Simulation summary

With r2SCAN, we obtain for LiCr<sub>2</sub>S<sub>4</sub> (Fd-3m, no. 227) an energy above hull of 59 meV/atom, a cohesive energy of 3.97 eV/atom, a states at Fermi level of 0.18 per eV per atom, an unenhanced Sommerfeld coefficient of 3.01 mJ/(mol K²) and a density of 3.21 g/cm³.